Compound & Space group & Method & Shortest distance from Nb to its first shell of neighbours [Å] & Longest distance from Nb to its first shell of neighbours [Å] \\
\hline
CaNb2S6 & C2/m & HSE06 & 2.243 & 2.772 \\